Computed values

| compound | space group | system | theory | remark | result | experimental value |
|---|---|---|---|---|---|---|
| orthorhombic tin monosulfide | Pnma | -1% biaxial strain parallel to (100) | DFT (LDA) | - | calculated minimum direct energy gap 0.625 eV | unstrained SnS (orthorhombic, Pnma): smallest direct gap 1.3 eV |
| MgZnAsI | R-3m | - | r²SCAN0 | - | calculated minimum direct energy gap 2.882 eV | - |
| monoclinic Bi2AgO3F (010) surface | P21/m | thickness t = 5.3 Å | hybrid DFT (HSE06) | - | calculated minimum direct energy gap 3.194 eV | - |
| rhombohedral SnLa2BaO6 | R3 | - | PBEsol+D3(BJ) | - | calculated minimum direct energy gap 3.295 eV | - |
| rhombohedral scandium bromide | R-3 | - | HSE06+D3 | - | calculated minimum direct energy gap 4.499 eV | optical gap 3.5 eV (p to d band edge, approximate, optical absorption) |
| KAgHgS2 | C2/m | -1.5% biaxial strain in the (010) plane | GW (G0W0@HSE06) | - | calculated minimum direct energy gap 1.523 eV | - |
| Si5Ge4Sn | Imm2 | at 6 GPa | hybrid DFT (HSE06) | - | calculated minimum direct energy gap 0.549 eV | - |
| InGa2TeSe2 | P3m1 | -2% biaxial strain in the (0001) plane | rev-vdW-DF2 | - | calculated minimum direct energy gap 0.357 eV | - |
| BaSi6N8O | Imm2 | -2.4% biaxial strain in the (001) plane | B3LYP | - | calculated minimum direct energy gap 6.305 eV | - |
| rhombohedral Ba3Sb2O8 | R-3m | -1.2% biaxial strain parallel to (0001) | DSH | - | calculated minimum direct energy gap 6.479 eV | - |
| orthorhombic SnGe2STe2 | Imm2 | - | vdW-DF2 | doubtful: the gap is so narrow that the bands may be crossed or inverted | calculated minimum direct energy gap 0.021 eV | - |
| monoclinic C14H8Se2 | P21/c | +2% biaxial strain parallel to (100) | B3PW91 | - | calculated minimum direct energy gap 3.631 eV | - |
| orthorhombic CaBa2S3 (001) surface | Immm | thickness t = 13.0 Å | GW (G0W0@r²SCAN) | - | calculated minimum direct energy gap 3.915 eV | - |
| rhombohedral H6SeSBr2 | R3m | -0.5% biaxial strain parallel to (0001) | HSE06+D3 | - | calculated minimum direct energy gap 5.583 eV; hole effective mass mh* harmonically averaged over directions 0.798 m₀ | - |
| monoclinic ordered Bi2S0.5Se0.5Te2 | Cm | - | HSEsol | - | calculated minimum direct energy gap 1.065 eV | - |
| NaYO2 | P63/mmc | -1% uniaxial strain along [11-20] | r²SCAN+SOC | - | calculated minimum direct energy gap 4.821 eV | - |